According to HSE06+D3, monoclinic Ga3InTe2Se2 in No. 8 (-1% uniaxial strain along [010]) has a longest Ga bond length in the first coordination shell of 2.622 Å and an avg. transverse strain εT of 0.115 %.
At the DFT-r2SCAN level, orthorhombic GaAgO2 in No. 33 (+0.5% biaxial strain in the (100) plane) shows a longest Ga bond length in the first coordination shell of 1.854 Å and a (100) out-of-plane strain of -0.828 %.